Computed values

Within DFT-r2SCAN, Mg$_2$IrB$_6$ (space group Pbam, #55) is found to have a resistivity times mean free path along worst axis of 199 ×10⁻¹⁶ Ω m².
The (100) face of SrVO$_2$(PO$_4$) (space group P2$_1$/c, #14) (terminated by O over O and VP, from the bulk band edges) was studied in DFT-HSE06, where its surface electron affinity equals 5.30 eV.
Within DFT-HSE06, Cd on Ga's site in amorphous Ga2O3 (mean over sites) (remark: this method failed its lab check; a learned potential made the glass) is found to have a transition level above valence band (0/-1) of 1.24 eV and a transition level below conduction band (0/-1) of 2.51 eV.
TiMo$_3$ (space group P4/mmm, #123) was studied in PET-OMAD-S (machine-learned potential), where its elastic constant C44 equals 44.05 GPa, its Poisson's ratio (Hill average) equals 0.373, its longitudinal speed of sound in a polycrystal equals 5.642 km/s, its transverse speed of sound in a polycrystal equals 2.540 km/s and its elastic Debye temperature equals 344.1 K.